[r²SCAN] tetragonal Mn2Pt9Ga (P4/mmm): nearest neighbours (Pt–Ga) = 2.76 Å, nearest neighbours (Pt–Pt) = 2.76 Å, nearest neighbours (Mn–Pt) = 2.77 Å
[r2SCAN+rVV10] cubic Cs3Re3S4I4 (Fm-3m): shear modulus = 8.0 GPa, Young's modulus = 19.7 GPa, Poisson ratio = 0.24, density = 5.37 g/cm³, hydrostatic bulk modulus = 12.5 GPa, universal anisotropy index = 0.01
[r2SCAN+rVV10] orthorhombic In5Te3 (Cmcm): interband ε2 (0.5 eV) = 37, interband ε2 (0.75 eV) = 23, interband ε2 (1 eV) = 21, interband ε2 (1.25 eV) = 29, interband ε2 (1.5 eV) = 34, interband ε2 (2 eV) = 32
[r2SCAN+rVV10] C8H10MnN4O6 (P21/c): nearest neighbours (O–H) = 0.99 Å, nearest neighbours (N–H) = 1.02 Å, nearest neighbours (C–H) = 1.08 Å, nearest neighbours (C–O) = 1.25 Å, nearest neighbours (N–N) = 1.33 Å, nearest neighbours (C–N) = 1.34 Å
[r²SCAN] orthorhombic Sc2Pd5Ge (Pbam): absorption of a small sphere in water (400 to 700 nm) = 12 μm²/μm³, absorption of a small sphere in water (700 to 1350 nm) = 5.5 μm²/μm³
[HSE] orthorhombic Ba2ZnS3 (Pnma), (001)-oriented surface, outermost layer Ba, subsurface S, from the bulk band edges: surface electron affinity = 0.75 eV
[r²SCAN] TiWSi2O8 (Imm2), 1 + 1 superlattice: formation energy = -2.67 eV/atom
[BLYP] cerussite (lead carbonate): calculated least direct gap = 3.31 eV [expt.: band gap 4.4 eV]
[r²SCAN] orthorhombic MgTi3N (Cmcm): unscreened plasma energy of free electrons = 2.69 eV, least unscreened plasma energy over polarisations = 2.04 eV, lowest plasmon = 14.54 eV, plasmonic quality −ε1/ε2 at 633 nm = 0.07, sunlight absorbed by an opaque piece = 45 %, daylight through a 10 nm film = 26 %
[r²SCAN] BaAu2In (P63/mmc): absorption of a small sphere in water (400 to 700 nm) = 31 μm²/μm³, absorption of a small sphere in water (700 to 1350 nm) = 5.2 μm²/μm³
[LDA] tetragonal InCu2Sb (P4/mmm) (remark: without LO-TO splitting): highest zone-center phonon = 193 cm-1
[HSE12s] orthorhombic W2B3 (Imm2): lowest optical phonon at the zone centre (negative if imaginary) = 151.3 cm⁻¹